At the r²SCAN level, magnesium rhodium germanide (MgRhGe2) (Cmcm, no. 63) shows a net spin moment of 0.00 μB per atom.
At the r²SCAN level, cesium lanthanum iron phosphide (CsLaFe4P4) (P4/mmm, no. 123) shows a net spin moment of 0.00 μB per atom.
When VCoSb (C1b, F-43m) is measured, the saturation moment per atom is 0.06 μB (annealed at 850 C, weak itinerant ferromagnet, static magnetization). According to LDA, vanadium cobalt antimonide (VCoSb) (F-43m, no. 216) (spins up-up-down-down) has a net spin moment of 0.00 μB per atom.
At the r²SCAN+U+rVV10 level, CuBaB2O5 (C2, no. 5) (remark: the magnetic order is undecided) shows a net spin moment of 0.11 μB per atom.
Experiment gives Cu2MnIn (Fm-3m) a saturation moment per atom of 0.988 μB (L2_1). At the r²SCAN+rVV10 level, Cu2MnIn (Fm-3m) shows a net spin moment of 1.00 μB per atom.
At the r²SCAN+rVV10 level, Cu2MgSnSe4 (I-42m) shows a net spin moment of 0.00 μB per atom.
As measured, FeF2 (amorphous) has a saturation moment per atom of 1.3 μB (film, approximate; saturated at high field, below 21 K, magnetization). At the vdW-DF3-opt2 level, rutile ferrous fluoride (remark: in its own antiferromagnetic order) shows a net spin moment of 0.00 μB per atom.
According to r²SCAN, lithium lead plutonium sulfide (Li2PbPuS4) (P2/m, no. 10) has a net spin moment of 0.00 μB per atom.
According to r²SCAN, zincochromite (zinc chromite) has a net spin moment of 0.00 μB per atom.
At the r²SCAN level, iron cobalt boride (FeCo2B3) (Pnma, no. 62) (remark: the magnetic order is undecided) shows a net spin moment of 0.20 μB per atom.
At the r²SCAN level, cesium thallium palladium fluoride (Cs2TlPdF6) (Fm-3m, no. 225) shows a net spin moment of 0.10 μB per atom.
At the r²SCAN level, ThCo3 intermetallic (R-3m, no. 166) shows a net spin moment of 0.00 μB per atom.
At the r²SCAN level, RhPdBeAl5 intermetallic (P-6m2, no. 187) shows a net spin moment of 0.00 μB per atom.
According to HSEsol, europium(III) tungstate (C2/c, no. 15) has a net spin moment of 0.71 μB per atom.
At the r²SCAN level, W16Mo15Ga intermetallic (Immm, no. 71) shows a net spin moment of 0.00 μB per atom.
At the r²SCAN level, thallium lead silicide (Tl5PbSi3) (I4/mmm, no. 139) shows a net spin moment of 0.00 μB per atom.
According to r²SCAN, LaZrCo10 intermetallic (Pmmm, no. 47) has a net spin moment of 1.24 μB per atom.
According to r²SCAN, Ni5Cu7 intermetallic (Cmmm, no. 65) has a net spin moment of 0.19 μB per atom.
According to r²SCAN+U+rVV10, rubidium cobalt chloride (Rb3Co2Cl8) (R-3m, no. 166) has a net spin moment of 0.00 μB per atom.
According to PBEsol+SOC, KNiSbBr2Cl4 (C2) has a net spin moment of 0.22 μB per atom.
At the r²SCAN level, CaCrF6 (R-3m) (on the lattice of SrCrF6) shows a net spin moment of 0.25 μB per atom.
According to r²SCAN+rVV10, Ba4Zn (I4/mmm) has a net spin moment of 0.00 μB per atom.
At the r²SCAN+rVV10 level, zinc beryllium telluride (ZnBe2Te3) (Cc, no. 9) shows a net spin moment of 0.00 μB per atom.
At the r²SCAN level, thallium lead neptunium oxide (TlPb2NpO8) (Cmmm, no. 65) shows a net spin moment of 0.10 μB per atom.